revPBE0+SOC run on Ga2Al2PSb2As (space group C2) finished: unit-cell volume (16 atoms) = 406.4 Å³, volume per atom = 25.40 Å³
r²SCAN+rVV10 run on AsTe2 (space group P21/c) finished: unit cell volume = 750.5 Å³, number of atoms in the cell = 24